Computed values

compound & space group & method & result \\
\hline
chalcopyrite silver aluminum sulfide & - & r2SCAN & mean Ag Bader volume 21.6 Å³; mean Al Bader volume 5.2 Å³; mean S Bader volume 29.0 Å³ \\
Mg3Rh2PtIn3 & P-62m, No. 189 & r2SCAN & mean Mg Bader volume 5.8 Å³; mean Rh Bader volume 23.9 Å³; mean Pt Bader volume 30.4 Å³; mean In Bader volume 21.1 Å³ \\